Ti5AuSn3 [Ima2] by DFT-r2SCAN → closest Ti–Au contact distance 2.63 angstrom, closest Ti–Sn contact distance 2.75 angstrom, shortest Ti–Ti distance 2.75 angstrom
CuZn2SeO6 [C2/c] by DFT-r2SCAN → average volume per atom 11 Å3/atom
barium copper hafnium sulfide (BaCu₂HfS₄) [I222] by DFT-r2SCAN → maximum longitudinal piezoelectric coefficient e_33* 0.10 C/m², highest longitudinal piezoelectric charge constant d 2.3 pC/N, magnitude of the hydrostatic piezoelectric coefficient d_h 0.0 pC/N, maximum longitudinal piezoelectric voltage coefficient g_33* 17.7 mV m/N, maximum piezoelectric coupling k² for the thickness mode 0.3 %, maximum e_31,f 0.50 C/m²
a-Ti₀.₈₃Ta₀.₁₇O₂.₀₈ by r2SCAN+rVV10 (remark: a learned potential made the glass) → electronic dielectric constant 5.49, static permittivity ε_s 30.2
Zr₃Ir₂CuGa₂Al [Amm2] by DFT-r2SCAN → CIE 1976 lightness 77, a* value 3, b* coordinate in CIELAB colour space 0.00, metric chroma C*_ab 3
Y-Th-Pd compound Y₄ThPd₁₅ [P4/mmm], (113)-oriented surface by DFT-r2SCAN → surface energy σ 1.6 J m-2
amorphous hafnium yttrium oxynitride (Y/(Hf+Y) = 0.22, N/(N+O) = 0.33) by r2SCAN+rVV10 (remark: a learned potential made the glass; this method failed its lab check; its conductivities tend to be low) → AF thermal conductivity at 600 K 0.938 W/m-K
Y-Co-Zn compound YCoZn [Pnma] by DFT-r2SCAN → enthalpy of formation -0.2 eV atom⁻¹
Sr₃SiH₂ [Cmcm] by DFT-PBEsol → computed min. direct gap 0.272 eV
bismuth molybdenum oxide (Bi₂MoO₆) [Pca2₁] by r2SCAN+U → D_calc 8.07 g cm⁻³, ΔE vs. competing phases -20 meV per atom; vs lab value: density 8.29 g/cm³ (koechlinite, calculated from X-ray cell)
lithium niobium oxide (Li₅NbO₄) [C2/c] by DFT-r2SCAN → D_calc 3.71 g cm⁻³, ΔE vs. competing phases 67 meV per atom, energy of cohesion 4.73 eV atom⁻¹
Na₂ZnSi₃O₈ [P2₁] by DFT-r2SCAN → closest Si–O contact distance 1.58 angstrom, closest Zn–O contact distance 1.93 angstrom, closest Na–O contact distance 2.34 angstrom